tetragonal CaFeB (P4/nmm)
functional: r2SCAN+rVV10
mean Bader charge (Fe): 0.05 e
mean Bader charge (B): -1.00 e

orthorhombic Sr3AgFe2O8 (Pmm2)
functional: r2SCAN+U
mean Bader charge (Ag): 0.99 e
mean Bader charge (Sr): 1.62 e
mean Bader charge (Fe): 1.94 e
mean Bader charge (O): -1.22 e

Y2B5 (P21/c)
functional: DFT-r2SCAN
mean Bader charge (Y): 1.63 e
mean Bader charge (B): -0.65 e

tetragonal Mg4Ir3Cu (I4/mmm)
functional: DFT-r2SCAN
mean Bader charge (Mg): 1.61 e
mean Bader charge (Ir): -1.91 e
mean Bader charge (Cu): -0.68 e

orthorhombic KMoF6 (Immm)
functional: r2SCAN+U
mean Bader charge (K): 0.94 e
mean Bader charge (Mo): 3.02 e
mean Bader charge (F): -0.66 e

triclinic K4PtP2S8 (P-1)
functional: r2SCAN+rVV10
mean Bader charge (K): 0.83 e
mean Bader charge (Pt): 0.22 e
mean Bader charge (P): 1.58 e
mean Bader charge (S): -0.84 e

monoclinic ZnMnGe2O6 (C2/c)
functional: r2SCAN+U
mean Bader charge (Zn): 1.35 e
mean Bader charge (Mn): 1.58 e
mean Bader charge (Ge): 2.49 e
mean Bader charge (O): -1.32 e

tetragonal HoMn2Ge2 (I4/mmm)
functional: DFT-r2SCAN
mean Bader charge (Ho): 1.62 e
mean Bader charge (Mn): 0.39 e
mean Bader charge (Ge): -1.20 e

tetragonal Fr2K5O2Cl3 (I4/mmm)
functional: r2SCAN+rVV10
mean Bader charge (Fr): 0.80 e
mean Bader charge (K): 0.80 e
mean Bader charge (O): -1.50 e
mean Bader charge (Cl): -0.87 e

trigonal HfFe2P2 (P-3m1)
functional: DFT-r2SCAN
mean Bader charge (Hf): 1.81 e
mean Bader charge (Fe): 0.36 e
mean Bader charge (P): -1.26 e

monoclinic C9H8BrIOSe (P21)
functional: r2SCAN+rVV10
mean Bader charge (C): -0.03 e
mean Bader charge (H): 0.14 e
mean Bader charge (O): -1.19 e
mean Bader charge (Se): 0.36 e
mean Bader charge (I): 0.09 e
mean Bader charge (Br): -0.10 e

monoclinic CsCrP2Se3S4 (C2)
functional: r2SCAN+rVV10
mean Bader charge (Cs): 0.84 e
mean Bader charge (Cr): 1.37 e
mean Bader charge (P): 1.13 e
mean Bader charge (Se): -0.41 e
mean Bader charge (S): -0.81 e

monoclinic Ca15NiIr4O24 (P2)
functional: r2SCAN+U
mean Bader charge (Ca): 1.56 e
mean Bader charge (Ni): 1.22 e
mean Bader charge (Ir): 1.59 e
mean Bader charge (O): -1.29 e

orthorhombic Rh2IrZn8 (Immm)
functional: DFT-r2SCAN
mean Bader charge (Rh): -0.77 e
mean Bader charge (Ir): -1.11 e
mean Bader charge (Zn): 0.33 e

Ni13Cu3 (Amm2)
functional: DFT-r2SCAN
mean Bader charge (Ni): -0.01 e
mean Bader charge (Cu): 0.03 e

hexagonal Y3C2Bi (P63/mmc)
functional: DFT-r2SCAN
mean Bader charge (Y): 1.76 e
mean Bader charge (C): -2.21 e
mean Bader charge (Bi): -0.85 e

monoclinic CsSb2F7 (C2/c)
functional: DFT-r2SCAN
mean Bader charge (Cs): 0.95 e
mean Bader charge (Sb): 2.21 e
mean Bader charge (F): -0.77 e

orthorhombic Li2MnPoO6 (Pnn2)
functional: DFT-r2SCAN
mean Bader charge (Li): 0.91 e
mean Bader charge (Mn): 2.01 e
mean Bader charge (Po): 2.96 e
mean Bader charge (O): -1.13 e

tetragonal V4NiRh4 (I4/mmm)
functional: DFT-r2SCAN
mean Bader charge (V): 0.86 e
mean Bader charge (Ni): -0.19 e
mean Bader charge (Rh): -0.81 e

tetragonal Sc5Mg2Rh2In (P4/mbm)
functional: DFT-r2SCAN
mean Bader charge (Sc): 1.38 e
mean Bader charge (Mg): 0.57 e
mean Bader charge (Rh): -3.00 e
mean Bader charge (In): -2.04 e

rhombohedral Ba2AgAu6Si (R-3m)
functional: DFT-r2SCAN
mean Bader charge (Ba): 1.41 e
mean Bader charge (Ag): -0.02 e
mean Bader charge (Au): -0.69 e
mean Bader charge (Si): 1.32 e

Cu3Ti(PO4)4 (Pm)
functional: DFT-r2SCAN
mean Bader charge (Cu): 1.39 e
mean Bader charge (Ti): 2.40 e
mean Bader charge (P): 3.88 e
mean Bader charge (O): -1.38 e

monoclinic Y4GaGeTe2 (P2/m)
functional: r2SCAN+rVV10
mean Bader charge (Y): 1.68 e
mean Bader charge (Ga): -1.87 e
mean Bader charge (Ge): -2.06 e
mean Bader charge (Te): -1.40 e

orthorhombic Sc6Pd5Si (Cmmm)
functional: DFT-r2SCAN
mean Bader charge (Sc): 1.59 e
mean Bader charge (Pd): -1.58 e
mean Bader charge (Si): -1.61 e

cubic Ra2GdOsO6 (Fm-3m)
functional: DFT-r2SCAN
mean Bader charge (Ra): 1.61 e
mean Bader charge (Gd): 2.10 e
mean Bader charge (Os): 2.32 e
mean Bader charge (O): -1.28 e

tetragonal KTlCu2F6 (I422)
functional: r2SCAN+U
mean Bader charge (K): 0.90 e
mean Bader charge (Tl): 0.89 e
mean Bader charge (Cu): 1.43 e
mean Bader charge (F): -0.77 e

triclinic Cu9(PO4)8 (P-1)
functional: DFT-r2SCAN
mean Bader charge (Cu): 1.37 e
mean Bader charge (P): 3.86 e
mean Bader charge (O): -1.35 e

triclinic C18H22N4O4 (P-1)
functional: r2SCAN+rVV10
mean Bader charge (C): 0.35 e
mean Bader charge (H): 0.11 e
mean Bader charge (O): -1.25 e
mean Bader charge (N): -0.90 e

cubic Zr4Rh7Si6 (Im-3m)
functional: DFT-r2SCAN
mean Bader charge (Zr): 1.78 e
mean Bader charge (Rh): -1.06 e
mean Bader charge (Si): 0.05 e

orthorhombic AgBiSbS4 (Imma)
functional: r2SCAN+rVV10
mean Bader charge (Ag): 0.50 e
mean Bader charge (Bi): 1.37 e
mean Bader charge (Sb): 1.42 e
mean Bader charge (S): -0.82 e

orthorhombic LaMg5Ni2 (Immm)
functional: DFT-r2SCAN
mean Bader charge (La): 1.32 e
mean Bader charge (Mg): 1.14 e
mean Bader charge (Ni): -3.50 e

orthorhombic FeCo4Zn2 (Cmmm)
functional: DFT-r2SCAN
mean Bader charge (Fe): 0.25 e
mean Bader charge (Co): -0.09 e
mean Bader charge (Zn): 0.06 e